DFT results

hexagonal Zr5Sb3Se (space group P6_3/mcm), nitrogen at the selenium position (N_Se), 1 in 4 | GGA-PBEsol | substitution energy: -1.0 eV
rhombohedral ScCuOS (space group R-3m), nitrogen at the oxygen position (N_O), 1 in 8 | DFT-LDA (remark: doubtful: it includes the strain energy of another functional's geometry) | substitution energy: 3.7 eV